Computed values

Calculations on tetragonal PdCuAsO (P4/nmm, No. 129) (at 300 kelvin) with r²SCAN yield a cutoff frequency for 50% of the phonon heat transport in 100 nm grains of 83 cm-1 and a cutoff frequency for 90% of the phonon heat transport in 100 nm grains of 233 cm-1.
With HSE06+SOC, we obtain for electron transport in monoclinic RbH2PO4·H2O (P2_1/c, No. 14) a Seebeck coefficient S at T = 900 K and doping concentration 1e+18 cm⁻³ of -548 μV/K, a Seebeck coefficient S at T = 900 K and doping concentration 1e+19 cm⁻³ of -351 μV/K and a Seebeck coefficient S at T = 900 K and doping concentration 1e+20 cm⁻³ of -167 μV/K.
With r²SCAN, we obtain for triclinic KAg2GeF8 (P-1, No. 2) an average Bader volume of K of 18.6 Å³, an average Bader volume of Ag of 18.8 Å³, an average Bader volume of Ge of 5.5 Å³ and an average Bader volume of F of 13.9 Å³.
With r2SCAN with HSE06 band edges, we obtain for the Y self-interstitial in trigonal yttrium oxysulfide a number of unpaired electrons (q = +3) of 0.00, a number of unpaired electrons (q = +2) of 1, a number of unpaired electrons (q = +1) of 2, a number of unpaired electrons (q = 0) of 1 and a number of unpaired electrons (q = -1) of 0.00.
With r²SCAN, we obtain for CdO (Pm-3m) a Bader partial charge averaged over Cd sites of 1.20 e and a Bader partial charge averaged over O sites of -1.20 e.
With r²SCAN, we obtain for Li4Mg2HgGa (P-4m2) a dNN(Li–Li) of 2.81 Å, a shortest Li–Mg bond length of 2.81 Å, a shortest Mg–Ga bond length of 2.81 Å and a shortest Li–Hg bond length of 2.87 Å.
Calculations on monoclinic CaY4S7 (Cm, No. 8) (at 300 kelvin) with r²SCAN yield a phononic part of the thermal conductivity of 1.5 W/m-K, an isotopically pure κph of 1.5 W/m-K, a κ_lat (grain size 100 nm) of 1.3 W/m-K, a phononic thermal diffusivity of 0.92 mm²/s, a heat capacity at constant volume (Cv) of 1.65 MJ/(m³ K) and a Cv-weighted anharmonic phonon linewidth as % of frequency of 4.4.
Calculations on triclinic NaInGe2Cl8 (P-1, No. 2) with r2SCAN+rVV10 yield an electron effective mass at 13° from [110] of 1.1 m_e, an electron effective mass at 5° from [1−10] of 4.1 m_e and an electron effective mass at 2° from c* of 12 m_e.
With r2SCAN+U+rVV10, we obtain for monoclinic TlMgVBr6 (C2, No. 5) a formation energy from the elements of -1.2 eV per atom.
With PBEsol, we obtain for MnNi7 (Fm-3m) (at 4 GPa) a magnetic moment per atom of 1.0 μB/atom.
With PET-OMAD-S (machine-learned potential), we obtain for Rb4HCl3 (Pm-3m) a cell volume per atom of 34 Å^3/atom.
Calculations on L12 ScIn3 with r²SCAN yield an energy of the highest-frequency phonon mode of 24 meV.
With mBEEF, we obtain for orthorhombic V3ReS6Se2 (Imm2, No. 44) a magnetic moment per atom of 0.2 μB/atom.
Calculations on tetragonal Pt2MgGa (P4/mmm, No. 123) (in the Pt2AgGa lattice) with LAK yield a density of states within about 0.2 eV of the Fermi energy of 0.241 states/eV per atom and a ⟨vF⟩ of 9.166 10⁵ m/s.
With GW (G0W0@r2SCAN), we obtain for monoclinic LaYO2(O2) (Cm, No. 8) a calculated band-gap energy of 6.2 eV.
With r2SCAN+rVV10, we obtain for rhombohedral Y2BiAs (R-3m, No. 166) an Y-site Vzz of 0.10 ×10²¹ V/m², an EFG asymmetry parameter η at the Y site of 0.00, a Bi-site Vzz of -1.51 ×10²¹ V/m², an EFG asymmetry parameter η at the Bi site of 0.00, a Bi quadrupolar coupling magnitude of 15.4 MHz and a frequency of the uppermost Bi NQR line of 2.57 MHz.
With r2SCAN+rVV10 with HSE06 band edges, we obtain for monoclinic C7H7LiO4 (P2_1/c, No. 14) (remark: only lower bounds) an n-type doping limit below the CBM of 0.34 eV.
With r²SCAN, we obtain for Ti2Nb3B6 (Cmmm) a modulus of rigidity of 218 GPa and a Young's modulus of 511 GPa.
Calculations on cubic Nb6MnGa (Pm-3, No. 200) with r²SCAN yield a dNN(Nb–Nb) of 2.53 Å, a shortest Nb–Mn bond length of 2.87 Å and a shortest Nb–Ga bond length of 2.89 Å.
With r2SCAN+rVV10, we obtain for β-Ta2N (0001) grown on hexagonal TaB2 (0001) a work of separation of 7.47 J/m², a shortest interatomic distance across the interface of 2.37 Å and a contact potential difference Φ(Ta2N) − Φ(TaB2) of -1.44 eV.
Calculations on tetragonal BaSr3Ti4O12 (I4mm, No. 107) with r²SCAN yield a maximum electronic contribution to the Pockels coefficient of 1.90 pm/V.
Calculations on orthorhombic GdCrB4 (Pbam, No. 55) with r²SCAN yield an elastic stiffness constant C44 of 212 GPa, an elastic stiffness constant C55 of 208 GPa and an elastic stiffness constant C66 of 225 GPa.
With r²SCAN, we obtain for orthorhombic Ba3Sr2Ag (Immm, No. 71) a ρ of 3.38 g/cc.
Calculations on hexagonal Cu3Rh (P6_3/mmc, No. 194) with PBEsol yield a cell volume per atom of 12 Å^3/atom.